Computed values

Crystal	Space group	System	Theory	Remark	Result
orthorhombic CoPTe	Pmn21, orthorhombic	neutral Co_P, 24-atom supercell	SG4	-	DOS within ~0.4 eV of E_F 0.442 states/eV per atom
IrO3	R-3c	-	MS-B86bl	-	DOS within ~0.4 eV of E_F 0.528 states/eV per atom
MoReS2Te2	Imm2	+0.8% biaxial strain in the (001) plane	rev-vdW-DF2	-	DOS within ~0.4 eV of E_F 0.440 states/eV per atom
orthorhombic Hf3TaPd2Sb6	Fmm2, orthorhombic	-	HSE	-	DOS within ~0.4 eV of E_F 0.382 states/eV per atom; mixing energy relative to Ta2PdSb3 and Hf2PdSb3 in the P-4m2 structure 2.522 meV per atom
orthorhombic ZrCoGe	Pnma, orthorhombic	-	MS-B86bl	-	DOS within ~0.4 eV of E_F 0.676 states/eV per atom
monoclinic Fe3Co2Ni	P2/m, monoclinic	-	HSE03	doubtful: the cell isn't fully relaxed	DOS within ~0.4 eV of E_F 0.332 states/eV per atom; DOS spin polarization near E_F -29.23 %; highest spin moment of any atom 3.401 Bohr magnetons
triclinic W2NCl8	P-1, triclinic	O_N, 1 out of 4	BEEF-vdW	-	DOS within ~0.4 eV of E_F 0.630 states/eV per atom
trigonal CaY2Te3	P-3m1, trigonal	-	HSE	-	DOS within ~0.4 eV of E_F 0.340 states/eV per atom
Al2NP	Pmm2	-	LDA	-	DOS within ~0.4 eV of E_F 0.047 states/eV per atom
monoclinic SnWMoSe6	Cm, monoclinic	-	LDA	-	DOS within ~0.4 eV of E_F 0.296 states/eV per atom
tetragonal Ba2Ag4Sn3Bi	P-4m2, tetragonal	neutral Ag_Sn (5-fold site), 30-atom supercell	GGA-PBEsol	-	DOS within ~0.4 eV of E_F 0.448 states/eV per atom
tetragonal Sc4Sn2N	I4/mmm, tetragonal	-	BEEF-vdW	-	DOS within ~0.4 eV of E_F 0.677 states/eV per atom